Simulation summary

Compound	Symmetry	Method	Result
pre-perovskite TiPbO<sub>3</sub>	I4/m	r2SCAN	volume of the conventional unit cell 589.3 Å³; number of atoms in the cell 40; volume per atom 14.73 Å³
InSe	Pnma	MACE-MPA-0 (machine-learned potential)	volume of the conventional unit cell 213.2 Å³; number of atoms in the cell 8; volume per atom 26.65 Å³
AgCs<sub>2</sub>SbCl<sub>6</sub>	P4/mmm	PBE	volume of the conventional unit cell (Z = 1) 331.4 Å³
Al<sub>5</sub>CuY<sub>3</sub>	P-62m	SCAN+rVV10	volume of the conventional unit cell 180.3 Å³; number of formula units Z 1
Ga<sub>2</sub>In<sub>3</sub>P<sub>2</sub>As<sub>3</sub>	R3m	PBE	volume of the conventional unit cell (hexagonal axes) 780.5 Å³; number of formula units Z 3
In4GaN5	C2/m	r2SCAN	volume of the conventional unit cell (20 atoms) 240.0 Å³; volume per atom 12.00 Å³
Al<sub>4</sub>PAs<sub>3</sub>	Cm	LDA	volume of the conventional unit cell 350.8 Å³; number of formula units Z 2
rock-salt GeS	Fm-3m	LDA	volume of the conventional unit cell 148.2 Å³; number of atoms in the cell 8
Cu<sub>3</sub>AgCl<sub>4</sub>	C2/m	r2SCAN	volume of the conventional unit cell 356.0 Å³; number of formula units Z 2
TeS<sub>2</sub>	R-3m	r2SCAN+rVV10	volume of the conventional unit cell (hexagonal axes) 224.5 Å³; number of formula units Z 3
Cs2PtF6	Fm-3m	PET-MAD-S 1.6 (machine-learned potential)	volume of the conventional unit cell (36 atoms) 734.6 Å³
Hg4SnSe2Te3	Imm2	r2SCAN	volume of the conventional unit cell (Z = 2) 542.6 Å³